Calculated properties

Task: estimate the r²SCAN result for tetragonal Sc$_{2}$Pt$_{9}$Ga intermetallic (space group P4/mmm).
Answer: average QTAIM charge of Sc 1.72 e, average QTAIM charge of Pt -0.49 e and average QTAIM charge of Ga 0.97 e

Task: estimate the r²SCAN result for CoNi2Ir (space group Cm).
Answer: magnetization M 0.99 μB/atom

Q: What does r2SCAN+U+rVV10 give for monoclinic Ti$_{2}$I$_{3}$Br$_{3}$ (space group Pm)?
A: The conduction-band density-of-states effective mass is 11 m_e, the effective conduction band density of states (300 K) is 9.4e+20 per cm³, the ΔE to next CB (same spin) is 0.00 eV, the effective mass (holes) is 3.9 m_e, the hole DOS effective mass is 6.5 m_e and the valence band effective density of states N$_{v}$ at room temperature is 4.1e+20 per cm³.

Q: What does PBEsol give for cubic ScHf$_{6}$N$_{8}$ (scandium hafnium nitride) (space group Fm$\bar{3}$m) (remark: doubtful)?
A: The near-Fermi-level density of states (DOS, window half-width ≈ 0.4 eV) is 0.171 states/eV per atom.